Compound  Symmetry  Theory  Result
monoclinic Cs9(CN)2Cl7  Cm, monoclinic  r2SCAN  cell volume V (40 atoms) 1307 Å³
PrIr4Ga  Pmma  r2SCAN  cell volume V 421.0 Å³; number of formula units Z 4
monoclinic MgAg2SnTe3Se  Cm, monoclinic  PET-OMat-S (machine-learned potential)  cell volume V (Z = 2) 524.7 Å³; volume per atom 32.80 Å³
cubic LuAlO3  Ia-3, cubic  HSE06  cell volume V (160 atoms) 1805 Å³